First-principles data

CaAu2O4 (I41/a), Co on Ca's site; r²SCAN with HSE06 band edges; zero phonon line (electron capture at charge +1) 2.28 eV; relaxation energy (electron capture at charge +1) 0.26 eV; mean phonon energy (electron capture at charge +1) 45 meV; lower bound on the Huang Rhys factor (electron capture at charge +1) 5.9; classical barrier to nonradiative capture (electron capture at charge +1) 3.87 eV; emission peak if radiative (electron capture at charge +1) 2.02 eV
wollastonite (monocalcium silicate) (P-1, no. 2), V_O, Wyckoff site 2i, x = 0.24, y = 0.63, z = 0.52; r²SCAN with HSE06 band edges; zero phonon line (hole capture at charge +1) 3.59 eV; classical barrier to nonradiative capture (hole capture at charge +1) 0.00 eV
Ba3Al4O9 (P-1, no. 2), O_i; r²SCAN with HSE06 band edges (remark: further charges may be stable); zero phonon line (electron capture at charge 0) 2.73 eV; classical barrier to nonradiative capture (electron capture at charge 0) 0.01 eV
CuHg2AlTe4 (Pmn21, no. 31), Fe_Cu; r²SCAN+rVV10 with HSE06 band edges; zero phonon line (hole capture at charge 0) 0.67 eV; relaxation energy (hole capture at charge 0) 0.12 eV; emission peak if radiative (hole capture at charge 0) 0.55 eV; emission width at 300 K (hole capture at charge 0) 0.19 eV